Simulation summary

zinc-blende GaSb (F-43m), (110) surface by r2SCAN+rVV10 → VBM depth below vacuum 4.68 eV; vs observed: surface ionisation energy = 4.76 eV (single crystal, (110) face, photoelectric threshold)
Th6AsP2S3 (C2/m) by DFT-r2SCAN → electronic density of states at the Fermi level N(E<sub>F</sub>) 0.55 per eV per atom
SnO (Pmn21), N on O's site by r2SCAN+rVV10, against HSE06's band edges → acceptor ionization energy 0.27 eV, deepest defect level measured from the nearest band edge 0.27 eV
Tl<sub>2</sub>SeBr<sub>6</sub> (P2<sub>1</sub>/c, #14) by r2SCAN+rVV10 → thallium electric field gradient (V<sub>zz</sub>) 4.25 ×10²¹ V/m², quadrupole asymmetry parameter for thallium 0.34, selenium electric field gradient (V<sub>zz</sub>) 0.49 ×10²¹ V/m², quadrupole asymmetry parameter for selenium 0.28
Sc4Rh3Pt (R-3m) by DFT-r2SCAN → formation energy -1.12 eV/atom
Cu<sub>2</sub>GeSSe<sub>2</sub> (Cmc2<sub>1</sub>, #36) by r2SCAN-L → average volume per atom 20.7 Å^3/atom
Sn<sub>4</sub>Cu<sub>2</sub>Ni (C2/m, #12) by DFT-r2SCAN → calculated electronic band gap E<sub>g</sub> with SOC included 0.00 eV
AuLi<sub>2</sub>K<sub>3</sub>F<sub>9</sub> (C2/m, #12) by r2SCAN shifted to the HSE06 gap → calculated blueshift of the absorption onset from the bandgap 0.08 eV, photon energy at which the direct absorption coefficient reaches 10 μm⁻¹ 2.56 eV, α at 589 nm (direct transitions only) 2.2 per μm, ideal solar cell efficiency for a 0.5 μm thick absorber with direct absorption only 14.4 %
Sc2RuAl (Fm-3m) by DFT-r2SCAN → plasma energy ħω_p 4.37 eV, Fermi velocity v<sub>F</sub> (rms) 4.90 ×10⁵ m/s, product of electrical resistivity ρ and carrier mean free path λ 12.8 ×10⁻¹⁶ Ω m²
MoIrO<sub>5</sub> (P-1, #2) by PET-OMat, harmonic, on a structure that the potential relaxed and DFT didn't → frequency of the softest zone-centre optic mode with a machine-learning interatomic potential (negative when imaginary) 27 cm-1, ML-potential frequency of the top Gamma-point phonon excluding the LO shift 925 cm-1, lowest phonon frequency at cell-doubling wavevectors from a machine-learning potential (negative if imaginary) 11 cm-1, wavenumber of the largest imaginary mode from a machine-learned force field (written as negative, 0 if absent) 0 cm-1, MLIP maximum phonon frequency 965 cm-1, MLIP-predicted mean phonon wavenumber 391 cm-1
SrBi<sub>2</sub>Ta<sub>2</sub>O<sub>9</sub>(100) [Cmc2<sub>1</sub>]/BaSrTi<sub>2</sub>O<sub>6</sub>(110) [I4mm] [perovskite (100)] by r2SCAN+rVV10 → work per unit area to separate the interface into two free surfaces 1.99 J/m², shortest nearest-neighbor distance across the interface 1.93 Å, interface dipole 1.26 eV
BeNaSb (P6<sub>3</sub>/mmc, #194) by r2SCAN with spin–orbit coupling (remark: The undoped crystal's own electrons and holes change the coefficient by 10 μV/K or more up to 10¹⁸ per cm³ at 900 K, and the second set's often at heavier doping and lower temperature too. Those values hang on the gap, and on giving electrons and holes the same relaxation time. r2SCAN usually makes a gap too narrow. HSE06 gives these bands a gap of 1.27 eV) → intrinsic Seebeck coefficient at 600 K with DOS scattering 750 μV/K, intrinsic Seebeck coefficient at 900 K with DOS scattering 494 μV/K